formula  symmetry  theory  result
HoNaP₂O₇  P2₁/c  DFT-r2SCAN  volume 13.8 Å³/atom
ScAuSrS₃  P2₁/m  DFT-r2SCAN  states at the Fermi level per eV per atom of its element (Sr 4d) 0.007; states at the Fermi level per eV per atom of its element (Au 5d) 0.032; states at the Fermi level per eV per atom of its element (Sc 3d) 0.009; states at the Fermi level per eV per atom of its element (S 3p) 0.019